sodium hydrosulfide (P2$_{1}$/m, #11), n-type carriers
functional: r2SCAN + spin-orbit coupling
Seebeck coefficient at 300 K (doping 1e+18 per cm³): -372 μV/K
Seebeck coefficient at 300 K (doping 1e+19 per cm³): -186 μV/K
Seebeck coefficient at 300 K (doping 1e+20 per cm³): -79 μV/K
Seebeck coefficient at 300 K (doping 1e+21 per cm³): -27 μV/K

Bi1 F1 Mg1 Sr1 (P4/nmm, #129), p-type carriers
functional: r2SCAN + spin-orbit coupling
remark: The undoped crystal's own electrons and holes change the coefficient by 10 μV/K or more up to 10¹⁸ per cm³ at 900 K, and the second set's often at heavier doping and lower temperature too. Those values hang on the gap, and on giving electrons and holes the same relaxation time. r2SCAN usually makes a gap too narrow. HSE06 gives these bands a gap of 0.78 eV
Seebeck coefficient at 300 K (doping 1e+18 per cm³): 453 μV/K
Seebeck coefficient at 300 K (doping 1e+19 per cm³): 256 μV/K
Seebeck coefficient at 300 K (doping 1e+20 per cm³): 76 μV/K
Seebeck coefficient at 300 K (doping 1e+21 per cm³): 52 μV/K

α-titanium nitride bromide (Pmmn, #59), p-type carriers
functional: HSE06 + spin-orbit coupling
Seebeck coefficient at 300 K (doping 1e+18 per cm³): 476 μV/K
Seebeck coefficient at 300 K (doping 1e+19 per cm³): 278 μV/K
Seebeck coefficient at 300 K (doping 1e+20 per cm³): 91 μV/K
Seebeck coefficient at 300 K (doping 1e+21 per cm³): 26 μV/K

BaSbO2Cl (Cmcm), electrons
functional: HSE06 + spin-orbit coupling
Seebeck coefficient at 300 K (doping 1e+18 per cm³): -555 μV/K
Seebeck coefficient at 300 K (doping 1e+19 per cm³): -358 μV/K
Seebeck coefficient at 300 K (doping 1e+20 per cm³): -174 μV/K
Seebeck coefficient at 300 K (doping 1e+21 per cm³): -35 μV/K

O5 Pb2 W1 (C2/m, #12), n-type carriers
functional: r2SCAN + spin-orbit coupling
Seebeck coefficient at 300 K (doping 1e+18 per cm³): -537 μV/K
Seebeck coefficient at 300 K (doping 1e+19 per cm³): -340 μV/K
Seebeck coefficient at 300 K (doping 1e+20 per cm³): -152 μV/K
Seebeck coefficient at 300 K (doping 1e+21 per cm³): -30 μV/K

ZrSe3 (P21/m), electrons
functional: HSE06 + spin-orbit coupling
Seebeck coefficient at 300 K (doping 1e+18 per cm³): -535 μV/K
Seebeck coefficient at 300 K (doping 1e+19 per cm³): -340 μV/K
Seebeck coefficient at 300 K (doping 1e+20 per cm³): -165 μV/K
Seebeck coefficient at 300 K (doping 1e+21 per cm³): -42 μV/K

indium(III) telluride (Cc, #9), n-type carriers
functional: HSE06 + spin-orbit coupling
Seebeck coefficient at 300 K (doping 1e+18 per cm³): -239 μV/K
Seebeck coefficient at 300 K (doping 1e+19 per cm³): -86 μV/K
Seebeck coefficient at 300 K (doping 1e+20 per cm³): -68 μV/K
Seebeck coefficient at 300 K (doping 1e+21 per cm³): -53 μV/K

tribarium tungstate (Fm$\bar{3}$m, #225), p-type carriers
functional: r2SCAN + spin-orbit coupling
Seebeck coefficient at 300 K (doping 1e+18 per cm³): 842 μV/K
Seebeck coefficient at 300 K (doping 1e+19 per cm³): 643 μV/K
Seebeck coefficient at 300 K (doping 1e+20 per cm³): 445 μV/K
Seebeck coefficient at 300 K (doping 1e+21 per cm³): 246 μV/K